DFT results

Crystal & Space group & Method & Result \\
\hline
C$_4$H$_{18}$B$_2$P$_2$ & P2$_1$/c & r2SCAN+rVV10 & ⟨V$_{Bader}$⟩(C) 12.9 Å³; ⟨V$_{Bader}$⟩(H) 8.4 Å³; ⟨V$_{Bader}$⟩(B) 4.0 Å³; ⟨V$_{Bader}$⟩(P) 12.8 Å³ \\
YCdIO6 & P-31c & r2SCAN & ⟨V$_{Bader}$⟩(Y) 12.8 Å³; ⟨V$_{Bader}$⟩(Cd) 15.3 Å³; ⟨V$_{Bader}$⟩(I) 8.4 Å³; ⟨V$_{Bader}$⟩(O) 14.1 Å³ \\
KNa6Au4 & P-6m2 & r2SCAN & ⟨V$_{Bader}$⟩(K) 27.6 Å³; ⟨V$_{Bader}$⟩(Na) 11.0 Å³; ⟨V$_{Bader}$⟩(Au) 49.3 Å³ \\
C$_{12}$I$_4$F$_6$ & P2$_1$2$_1$2 & r2SCAN+rVV10 & ⟨V$_{Bader}$⟩(C) 9.5 Å³; ⟨V$_{Bader}$⟩(I) 44.7 Å³; ⟨V$_{Bader}$⟩(F) 15.2 Å³ \\
Sr$_3$Cu$_4$Zn$_4$ & C2/m & r2SCAN & ⟨V$_{Bader}$⟩(Sr) 20.1 Å³; ⟨V$_{Bader}$⟩(Cu) 21.6 Å³; ⟨V$_{Bader}$⟩(Zn) 22.5 Å³ \\
C$_{16}$H$_9$NO$_2$S & P-1 & r2SCAN+rVV10 & ⟨V$_{Bader}$⟩(C) 10.0 Å³; ⟨V$_{Bader}$⟩(H) 6.7 Å³; ⟨V$_{Bader}$⟩(O) 15.6 Å³; ⟨V$_{Bader}$⟩(N) 14.3 Å³; ⟨V$_{Bader}$⟩(S) 26.5 Å³ \\
NdNiSi$_2$ & Cmcm & r2SCAN & ⟨V$_{Bader}$⟩(Nd) 18.7 Å³; ⟨V$_{Bader}$⟩(Ni) 14.7 Å³; ⟨V$_{Bader}$⟩(Si) 17.7 Å³ \\
Zr3Ru2IrGa3 & P-62m & r2SCAN & ⟨V$_{Bader}$⟩(Zr) 13.7 Å³; ⟨V$_{Bader}$⟩(Ru) 22.0 Å³; ⟨V$_{Bader}$⟩(Ir) 22.2 Å³; ⟨V$_{Bader}$⟩(Ga) 15.1 Å³ \\
NiRhPt & Cm & r2SCAN & ⟨V$_{Bader}$⟩(Ni) 10.2 Å³; ⟨V$_{Bader}$⟩(Rh) 13.9 Å³; ⟨V$_{Bader}$⟩(Pt) 16.3 Å³ \\
AgMn$_3$Sn$_2$S$_8$ & R3m & r2SCAN & ⟨V$_{Bader}$⟩(Ag) 21.4 Å³; ⟨V$_{Bader}$⟩(Mn) 11.0 Å³; ⟨V$_{Bader}$⟩(Sn) 17.9 Å³; ⟨V$_{Bader}$⟩(S) 25.7 Å³ \\
delafossite silver ferrite & R-3m & r2SCAN+U & ⟨V$_{Bader}$⟩(Ag) 18.4 Å³; ⟨V$_{Bader}$⟩(Fe) 7.6 Å³; ⟨V$_{Bader}$⟩(O) 12.0 Å³ \\
BiAlO$_3$ & R3m & r2SCAN & ⟨V$_{Bader}$⟩(Bi) 16.8 Å³; ⟨V$_{Bader}$⟩(Al) 3.2 Å³; ⟨V$_{Bader}$⟩(O) 12.0 Å³ \\